First-principles data

When rock-salt LuSe [Fm-3m] is calculated with PBEsol, the unit cell volume is 171.0 Å³ and the number of formula units Z is 4.

When tetragonal BaMgAsF [P4/nmm] is calculated with r2SCAN, the conventional cell volume is 185.7 Å³ and the number of formula units Z is 2.